DFT results

CdZn$_{2}$Se$_{3}$ [Cc]
functional: r2SCAN+rVV10 and r2SCAN
electron–LO-phonon coupling constant α$_{e}$: 0.374
binding energy of the electron polaron: 11 meV
effective mass of the electron polaron: 0.12 m0
Fröhlich coupling constant α for holes: 0.897
hole polaron binding energy: 26 meV

Au$_{8}$Al$_{3}$ [R$\bar{3}$c]
functional: r2SCAN meta-GGA
elastic tensor component C$_{11}$: 194 GPa
elastic tensor component C$_{12}$: 127 GPa
elastic tensor component C$_{13}$: 110 GPa
elastic tensor component C$_{33}$: 213 GPa
elastic tensor component C$_{44}$: 36.1 GPa
elastic tensor component C$_{14}$: 1.2 GPa

C$_{6}$H$_{15}$CdN$_{9}$O$_{3}$ [Cc]
functional: HSE06 hybrid DFT
calculated energy gap: 5.97 eV

MgGa$_{2}$GeN$_{4}$ [I$\bar{4}$2m], -1.5% uniaxial strain along [001], other dimensions held
functional: PET-OMat-S (machine-learned potential)
lowest optical-branch frequency at the BZ center (negative for an imaginary mode): 199.0 1/cm